formula; symmetry; method; result
ZrWB4; #187; DFT-PBE; cell volume V (Z = 2) 121.6 Å³
Er4BiSb3; #221; DFT-r2SCAN; "cell volume V 234.3 Å³; number of formula units Z 1; volume per atom 29.29 Å³"
KNaPb2Br6; R3; r2SCAN+rVV10; "cell volume V (hexagonal axes) 1052 Å³; number of atoms in the cell 30; volume per atom 35.06 Å³"
CoNiGe4; #166; WC; "cell volume V (hexagonal axes) 271.5 Å³; number of formula units Z 3; volume per atom 15.08 Å³"